YScIn2N4 (Cm); PET-MAD-S 1.6 (machine-learned potential); unit cell volume (16 atoms) 204.1 Å³
NaTaN2 (R-3m); r2SCAN meta-GGA; unit cell volume (hexagonal axes, 12 atoms) 142.7 Å³
LaScPt2Ga2 (P-3m1); r2SCAN meta-GGA; unit cell volume 119.7 Å³; number of atoms in the cell 6; volume per atom 19.95 Å³
Ru4ZnSi3 (P4/nbm); r2SCAN meta-GGA; unit cell volume 200.8 Å³; number of atoms in the cell 16
NaLaHf2Te6 (Amm2); DFT (PBE); volume of the conventional unit cell (Z = 2) 724.5 Å³; volume per atom 36.23 Å³
Ag24MnSb7O32 (C2); r2SCAN meta-GGA; volume of the unit cell 1752 Å³; number of atoms in the cell 128
Ca6Lu4CoNi15GaSi3 (P-1); r2SCAN meta-GGA; unit cell volume 908.4 Å³; number of atoms in the cell 60
CdZn4SSe4 (Imm2); DFT (PBEsol); unit cell volume 465.6 Å³; number of atoms in the cell 20
Ga3PAsBi (Imm2); MS-PBEl; volume of the conventional unit cell (12 atoms) 301.1 Å³
AuNi2In2 (I4mm); DFT (PBEsol); cell volume V 166.0 Å³; number of formula units Z 2
TiSnPtSe6 (P312); vdW-DF2; cell volume V (Z = 1) 245.1 Å³; volume per atom 27.23 Å³
copper indium oxide (P3m1); DFT (PBE); unit cell volume 57.66 Å³; number of atoms in the cell 4